Compound; Symmetry; System; Method; HSE06 density-of-states hole mass m_dh [m_0]
trigonal InSiS3; P-31m, No. 162; -; HSE06 with spin-orbit coupling where it matters, at 300 K; 3.71
tetragonal ZrNbWO6(AsO4); P42, No. 77; carriers: holes; HSE06 with spin-orbit coupling where it matters, at 300 K; 4.55
monoclinic Pb2HfZrO6; Cm, No. 8; -; HSE06 with spin-orbit coupling where it matters, at 300 K; 0.67